{"compound": "tungsten(IV) oxide (WO2)", "space_group": "P2_1/c", "method": "DFT-LDA", "unit cell volume [Å³]": 116.1, "number of atoms in the cell": 12}
{"compound": "MgZn2As2P4", "space_group": "P-42m", "method": "DFT (PBE)", "unit cell volume [Å³]": 193.9, "number of atoms in the cell": 9}
{"compound": "Sb2Ga3N5", "space_group": "R3m", "method": "DFT (PBEsol)", "unit cell volume (hexagonal axes) [Å³]": 405.0, "number of atoms in the cell": 30}
{"compound": "PdGeBi", "space_group": "C2/m", "method": "r2SCAN meta-GGA", "unit cell volume (12 atoms) [Å³]": 268.6, "volume per atom [Å³]": 22.39}
{"compound": "YSeF", "space_group": "P42/mmc", "method": "r2SCAN meta-GGA", "unit cell volume [Å³]": 142.7, "number of atoms in the cell": 6, "volume per atom [Å³]": 23.78}
{"compound": "La2In3Sn3", "space_group": "Pmmm", "method": "r2SCAN meta-GGA", "cell volume [Å³]": 219.0, "number of atoms in the cell": 8, "volume per atom [Å³]": 27.38}
{"compound": "β-carborundum", "method": "r2SCAN+rVV10", "cell volume V (8 atoms) [Å³]": 82.48}
{"compound": "ordered NiSi0.25Ge0.75", "space_group": "Pm", "method": "DFT (PBE)", "unit cell volume [Å³]": 106.9, "number of atoms in the cell": 8}
{"compound": "Cu5HF4", "space_group": "R-3m", "method": "r2SCAN meta-GGA", "unit cell volume (hexagonal axes) [Å³]": 298.1, "number of formula units Z": 3}
{"compound": "MgCdHg2S4", "space_group": "P3m1", "method": "PET-OMAD-S+D3(BJ) (machine-learned potential)", "unit cell volume (8 atoms) [Å³]": 189.9}
{"compound": "Ti6PtTe2", "space_group": "P-62m", "method": "PET-MAD-S 1.6 (machine-learned potential)", "volume of the conventional unit cell [Å³]": 163.2, "number of formula units Z": 1}
{"compound": "InB4NAs4", "space_group": "R3m", "method": "HSE06 hybrid DFT", "cell volume V (hexagonal axes) [Å³]": 422.1, "number of atoms in the cell": 30, "volume per atom [Å³]": 14.07}